First-principles data

When orthorhombic ZrZnSb₂ in Amm2 is calculated with DFT (r2SCAN), the energy of formation is -0.42 eV/atom. We ran DFT-PBEsol on tetragonal Sn₂ZrTiO₆ in I4mm and found that its energy of formation is -2.45 eV/atom. When orthorhombic YCmSe₃ in Cmcm is calculated with r2SCAN+rVV10, the energy of formation is -2.12 eV/atom. When tetragonal Nb₂Ti₂MoWCo₂ in P4mm (1/1 SL) is calculated with DFT (r2SCAN), the energy of formation is -0.08 eV/atom. We ran DFT (r2SCAN) on orthorhombic Mg₃ZnS₄ in Cmmm and found that its energy of formation is -1.42 eV/atom. We ran DFT (r2SCAN) on cubic zirconium vanadate in Pa3̄ and found that its energy of formation is -2.89 eV/atom. When Na2Al2Po3Te in Fmm2 is calculated with r2SCAN+SOC, the energy of formation is -0.57 eV/atom. We ran DFT (r2SCAN) on MgIn2Sn2 in P4/mbm and found that its energy of formation is 0.07 eV/atom. When triclinic Fe₁₁Ti₅O₂₄ in P1 is calculated with r2SCAN+U, the energy of formation is -2.24 eV/atom. We ran PET-MAD-S 1.6 (machine-learned potential) on cubic ZrTiMoLi in F4̄3m and found that its energy of formation is 0.06 eV/atom. When MnHf2S4 in C2/m is calculated with DFT (r2SCAN), the energy of formation is -1.56 eV/atom. We ran r2SCAN+rVV10 on AuSnF3 in P-1 and found that its energy of formation is -2.07 eV/atom. When cubic strontium nitride hydride in Fd3̄m is calculated with DFT (r2SCAN), the energy of formation is -0.76 eV/atom. We ran r2SCAN+rVV10 on trigonal KPbInBr₆ in P3̄1c and found that its energy of formation is -1.22 eV/atom. We ran DFT (r2SCAN) on tetragonal SrYIn₂ in P4/mmm and found that its energy of formation is -0.57 eV/atom. When Y2NH2 in P-3m1 is calculated with r2SCAN+D4, the energy of formation is -1.31 eV/atom. When ZrNiAl-type GdPdAl is calculated with DFT (r2SCAN), the energy of formation is -0.85 eV/atom. When anti-NiAs-type rhodium monoboride is calculated with DFT (r2SCAN), the energy of formation is -0.43 eV/atom. We ran DFT (r2SCAN) on monoclinic FrLiCO₃ in P2₁/c and found that its energy of formation is -1.94 eV/atom. When monoclinic ZrTaC in C2/m is calculated with DFT (r2SCAN), the energy of formation is -0.66 eV/atom. We ran DFT (r2SCAN) on hexagonal Li₂Ti₃Sb₃ in P6₃/mcm and found that its energy of formation is -0.51 eV/atom. When orthorhombic ErOsB₄ in Pbam is calculated with DFT (r2SCAN), the energy of formation is -0.66 eV/atom. When Pd4CuAu3 in I4/mmm is calculated with DFT (r2SCAN), the energy of formation is -0.09 eV/atom. When BiMnSnO6 in P42nm is calculated with DFT (r2SCAN), the energy of formation is -1.56 eV/atom. When cubic Cu₃Ni in Fm3̄m is calculated with hybrid DFT (HSE06) (remark: doubtful: it includes the strain energy of another functional's geometry), the energy of formation is 0.09 eV/atom. We ran optPBE-vdW on CdHgZn3S3Te2 in Cm and found that its energy of formation is -0.55 eV/atom. When CaMg2 in P63/mmc is calculated with DFT (r2SCAN), the energy of formation is -0.13 eV/atom. Experiment gives it a formation enthalpy of -39.3 kJ/mol. We ran DFT (r2SCAN) on tetragonal Y₂MgAu₄Al₃ in P4̄m2 and found that its energy of formation is -0.74 eV/atom. We ran DFT-PBEsol on tetragonal Au₂AgSb₂Sn in P4̄m2 and found that its energy of formation is -0.01 eV/atom. We ran r2SCAN+rVV10 on Ba4AsOTe in Cmcm and found that its energy of formation is -1.85 eV/atom. When monoclinic Pt₂IrO₆ in C2/m is calculated with r2SCAN+rVV10, the energy of formation is -0.61 eV/atom. When bandylite (Cu[B(OH)₄]Cl) is calculated with DFT (r2SCAN), the energy of formation is -1.34 eV/atom.